First-principles data

| Compound | Space group | Functional | Result |
|---|---|---|---|
| Ba2YInTe5 | Cmc2_1 | RPBE | cell volume V 1418 Å³; number of atoms in the cell 36 |
| ZrNi6Si6 | P6/mmm | r²SCAN | cell volume V 157.2 Å³; number of formula units Z 1 |
| δ′-NbN | P6_3/mmc | optB86b-vdW | cell volume V (4 atoms) 42.40 Å³ |
| Sr3AlO | Pm-3m | SevenNet-l3i5 (machine-learned potential) | cell volume V 140.6 Å³; number of formula units Z 1 |
| pyrochlore Lu2Ge2O7 | Fd-3m | HSE | cell volume V (Z = 8) 946.0 Å³ |
| pyrite-type MgSe2 | - | r²SCAN | cell volume V 270.0 Å³; number of formula units Z 4 |
| SnSi2 | P-3m1 | MACE-MPA-0 (machine-learned potential) | cell volume V 148.5 Å³; number of atoms in the cell 6; volume per atom 24.75 Å³ |
| MoSnS4 | I-4 | r²SCAN | cell volume V 348.2 Å³; number of atoms in the cell 12 |
| Tl3Cr2PuTe6 | C2/m | r2SCAN+rVV10 | cell volume V 728.2 Å³; number of atoms in the cell 24; volume per atom 30.34 Å³ |
| NaBC | P-6m2 | GGA-PBEsol | cell volume V (Z = 1) 28.33 Å³ |
| ScNi2Zn | Fm-3m | r²SCAN | cell volume V (Z = 4) 213.8 Å³; volume per atom 13.36 Å³ |
| SnW3Se6Te2 | Pm | PBE+D3(BJ) | cell volume V 271.6 Å³; number of atoms in the cell 12 |
| RuNi2Cu | P-6m2 | r²SCAN | cell volume V 46.56 Å³; number of formula units Z 1 |
| Rh2FeSn | I4/mmm | r²SCAN | cell volume V 119.7 Å³; number of formula units Z 2 |
| AlB2-type TiB2 | P6/mmm | GGA-PBEsol | cell volume V 25.15 Å³; number of formula units Z 1; volume per atom 8.383 Å³ |
| BaYPt2 | P4/mmm | PET-MAD-S 1.6 (machine-learned potential) | cell volume V (4 atoms) 98.32 Å³ |